Calculated properties

Compound, Symmetry, Case, Method, Result
AlRu2Mo, P4/mmm, -, PBEsol, N(E) within ~0.2 eV of EF 0.646 states/eV per atom; average band velocity magnitude at EF 3.841 10⁵ m/s; shear modulus (VRH average) 104.3 GPa; Young's modulus E in the Hill approximation 276.6 GPa; single-crystal elastic constant C11 376.4 GPa; single-crystal elastic constant C12 202.8 GPa
CuAl, R-3m, -, WC, N(E) within ~0.2 eV of EF 0.318 states/eV per atom; average band velocity magnitude at EF 9.336 10⁵ m/s
ScCd2, Fd-3m, -, RPBE, N(E) within ~0.2 eV of EF 1.098 states/eV per atom
ordered Zr0.5Ti0.5Si2 (010), Amm2, 7.2 Å thick film, PBEsol, N(E) within ~0.2 eV of EF 0.640 states/eV per atom